{"compound": "NiRhPd₄", "space_group": "C2/m, #12", "method": "r2SCAN", "second-order elastic constant C11 [GPa]": 304, "second-order elastic constant C12 [GPa]": 104, "second-order elastic constant C13 [GPa]": 153, "second-order elastic constant C22 [GPa]": 301, "second-order elastic constant C23 [GPa]": 161, "second-order elastic constant C33 [GPa]": 254}
{"compound": "BaMg₉Zn₃", "space_group": "C2/m, #12", "method": "r2SCAN", "second-order elastic constant C11 [GPa]": 87.4, "second-order elastic constant C12 [GPa]": 16.4, "second-order elastic constant C13 [GPa]": 16.8, "second-order elastic constant C22 [GPa]": 77.1, "second-order elastic constant C23 [GPa]": 25.3, "second-order elastic constant C33 [GPa]": 83.9}
{"compound": "La₈NiRh₅", "space_group": "I4̄, #82", "method": "r2SCAN", "second-order elastic constant C11 [GPa]": 90.5, "second-order elastic constant C12 [GPa]": 41.2, "second-order elastic constant C13 [GPa]": 44.2, "second-order elastic constant C33 [GPa]": 92.1, "second-order elastic constant C44 [GPa]": 12.3, "second-order elastic constant C66 [GPa]": 12.3}
{"compound": "Ca₂Pd₅Bi", "space_group": "I4mm, #107", "method": "r2SCAN", "second-order elastic constant C11 [GPa]": 101, "second-order elastic constant C12 [GPa]": 75.5, "second-order elastic constant C13 [GPa]": 71.2, "second-order elastic constant C33 [GPa]": 86.6, "second-order elastic constant C44 [GPa]": 29.0, "second-order elastic constant C66 [GPa]": 14.7}
{"compound": "WOCl4", "space_group": "I4", "method": "r²SCAN+rVV10", "second-order elastic constant C11 [GPa]": 18.4, "second-order elastic constant C12 [GPa]": 9.9, "second-order elastic constant C13 [GPa]": 8.2, "second-order elastic constant C33 [GPa]": 76.0, "second-order elastic constant C44 [GPa]": 11.1, "second-order elastic constant C66 [GPa]": 14.4}
{"compound": "TiO (titanium monoxide)", "space_group": "P1, #1", "method": "r²SCAN+U", "second-order elastic constant C44 [GPa]": 105, "second-order elastic constant C55 [GPa]": 97.2, "second-order elastic constant C66 [GPa]": 114, "second-order elastic constant C14 [GPa]": 9.5, "second-order elastic constant C15 [GPa]": 22.1, "second-order elastic constant C16 [GPa]": 16.6}
{"compound": "Ca₂FeRhO₆", "space_group": "P1̄, #2", "method": "r²SCAN+U", "second-order elastic constant C24 [GPa]": 4.4, "second-order elastic constant C25 [GPa]": 2.7, "second-order elastic constant C26 [GPa]": -28.9, "second-order elastic constant C34 [GPa]": -7.7, "second-order elastic constant C35 [GPa]": -8.5, "second-order elastic constant C36 [GPa]": 4.6}
{"compound": "LiBiHfS₄", "space_group": "Imma, #74", "method": "r2SCAN", "second-order elastic constant C44 [GPa]": 31.2, "second-order elastic constant C55 [GPa]": 31.5, "second-order elastic constant C66 [GPa]": 16.1}
{"compound": "Ca3ZnAl4O10", "space_group": "Pca21", "method": "r2SCAN", "second-order elastic constant C44 [GPa]": 61.6, "second-order elastic constant C55 [GPa]": 59.2, "second-order elastic constant C66 [GPa]": 50.1}
{"compound": "La₇GaBi₂N₂", "space_group": "I4/mmm, #139", "method": "r²SCAN+rVV10", "second-order elastic constant C11 [GPa]": 121, "second-order elastic constant C12 [GPa]": 31.6, "second-order elastic constant C13 [GPa]": 35.0, "second-order elastic constant C33 [GPa]": 123, "second-order elastic constant C44 [GPa]": 23.2, "second-order elastic constant C66 [GPa]": 34.3}
{"compound": "Cs₂Be₂S₃", "space_group": "C2/c, #15", "method": "r²SCAN+rVV10", "second-order elastic constant C11 [GPa]": 43.8, "second-order elastic constant C12 [GPa]": 7.9, "second-order elastic constant C13 [GPa]": 14.3, "second-order elastic constant C22 [GPa]": 33.2, "second-order elastic constant C23 [GPa]": 14.4, "second-order elastic constant C33 [GPa]": 26.0}
{"compound": "ordered NiGe₀.₇₅Si₀.₂₅", "space_group": "P2₁/m, #11", "method": "r2SCAN", "second-order elastic constant C11 [GPa]": 244, "second-order elastic constant C12 [GPa]": 154, "second-order elastic constant C13 [GPa]": 104, "second-order elastic constant C22 [GPa]": 205, "second-order elastic constant C23 [GPa]": 120, "second-order elastic constant C33 [GPa]": 209}
{"compound": "CuMgSi2O6", "space_group": "C2/c", "method": "r2SCAN", "remark": "elastically unstable", "second-order elastic constant C11 [GPa]": 199, "second-order elastic constant C12 [GPa]": 57.2, "second-order elastic constant C13 [GPa]": 63.5, "second-order elastic constant C22 [GPa]": 163, "second-order elastic constant C23 [GPa]": 86.2, "second-order elastic constant C33 [GPa]": 302}
{"compound": "C₂₀H₂₂Mo₂N₂O₈", "space_group": "P1̄, #2", "method": "r²SCAN+rVV10", "second-order elastic constant C44 [GPa]": 11.8, "second-order elastic constant C55 [GPa]": 11.9, "second-order elastic constant C66 [GPa]": 14.6, "second-order elastic constant C14 [GPa]": -2.1, "second-order elastic constant C15 [GPa]": -3.6, "second-order elastic constant C16 [GPa]": 2.5}
{"compound": "MnCo₃As₄", "space_group": "P2/m, #10", "method": "r2SCAN", "second-order elastic constant C11 [GPa]": 211, "second-order elastic constant C12 [GPa]": 76.4, "second-order elastic constant C13 [GPa]": 72.9, "second-order elastic constant C22 [GPa]": 192, "second-order elastic constant C23 [GPa]": 73.1, "second-order elastic constant C33 [GPa]": 164}
{"compound": "La5Ag4Al", "space_group": "P4/mmm", "method": "r2SCAN", "second-order elastic constant C11 [GPa]": 71.7, "second-order elastic constant C12 [GPa]": 41.3, "second-order elastic constant C13 [GPa]": 46.6, "second-order elastic constant C33 [GPa]": 72.5, "second-order elastic constant C44 [GPa]": 25.2, "second-order elastic constant C66 [GPa]": 29.1}